Cu₄Zr₃Si₆ in I4/mmm by r²SCAN → ħω_p 3.52 eV, root-mean-square Fermi velocity 5.97 ×10⁵ m/s, resistivity–mean free path product (ρλ) 24.5 ×10⁻¹⁶ Ω m², plasma frequency along the direction where it is lowest 2.25 eV, largest principal plasma frequency 4.01 eV, product of resistivity and electron mean free path along the most favourable axis 19.4 ×10⁻¹⁶ Ω m²
CuN3 in I41/a, on the r2SCAN structure by r2SCAN0 → calculated E_gap 3.20 eV; vs expt.: band gap = 4.17 eV
KSn2Cl5 in I4/mcm, electrons by r2SCAN with spin–orbit coupling → thermoelectric power at 300 K and a carrier density of 1e+18 cm⁻³ -512 μV/K, thermoelectric power at 300 K and a carrier density of 1e+19 cm⁻³ -314 μV/K, thermoelectric power at 300 K and a carrier density of 1e+20 cm⁻³ -126 μV/K, thermoelectric power at 300 K and a carrier density of 1e+21 cm⁻³ -61 μV/K
Bi₄Ge₃O₁₂ in I-43d by r2SCAN+rVV10, corrected for spin-orbit coupling → calculated smallest valence-to-conduction band separation at the same k-point 3.74 eV; vs expt.: band gap = 4.1 eV (eulytite, 298 K, approximate)
HfScCuSe₄ in Imma, free carriers (electrons) by r2SCAN with spin–orbit coupling (remark: The undoped crystal's own electrons and holes change the coefficient by 10 μV/K or more up to 10¹⁹ per cm³ at 300 K, up to 10¹⁹ at 600 K and up to 10²⁰ at 900 K, and the second set's often at heavier doping and lower temperature too. Those values hang on the gap, and on giving electrons and holes the same relaxation time. r2SCAN usually makes a gap too narrow. HSE06 gives these bands a gap of 0.47 eV) → thermoelectric power at 900 K and a carrier density of 1e+18 cm⁻³ -2 μV/K, thermoelectric power at 900 K and a carrier density of 1e+19 cm⁻³ -21 μV/K, thermoelectric power at 900 K and a carrier density of 1e+20 cm⁻³ -114 μV/K
BiYO₄ in I4₁/a, free holes by r2SCAN with spin–orbit coupling (remark: The undoped crystal's own electrons and holes change the coefficient by 10 μV/K or more up to 10¹⁸ per cm³ at 900 K, and the second set's often at heavier doping and lower temperature too. Those values hang on the gap, and on giving electrons and holes the same relaxation time. r2SCAN usually makes a gap too narrow. HSE06 gives these bands a gap of 2.52 eV) → thermoelectric power at 300 K and a carrier density of 1e+18 cm⁻³ 816 μV/K, thermoelectric power at 300 K and a carrier density of 1e+19 cm⁻³ 618 μV/K, thermoelectric power at 300 K and a carrier density of 1e+20 cm⁻³ 421 μV/K, thermoelectric power at 300 K and a carrier density of 1e+21 cm⁻³ 228 μV/K
ScNiSr₃O₆ in C2/c by r2SCAN+U → specific heat c at T = 300 K 0.499 J/g·K
CePb₂Rb₃S₆ in C2/m by r2SCAN+rVV10 → interband ε2 at 0.5 eV 1.3, interband ε2 at 0.75 eV 0.17, interband ε2 at 1 eV 2.0, interband ε2 at 1.25 eV 2.5, interband ε2 at 1.5 eV 3.4, interband ε2 at 2 eV 2.9